With r2SCAN+rVV10, we obtain for Fe7Ga [I4/mmm] a mean interband contribution to Im ε between 800 and 2500 nm of 46.3, a mean absorption cross section per unit volume of a small sphere in water at wavelengths from 700 to 1350 nm of 5.0 μm² per μm³ and a mean absorption cross section per unit volume of a small sphere in water at wavelengths from 400 to 700 nm of 15.7 μm² per μm³.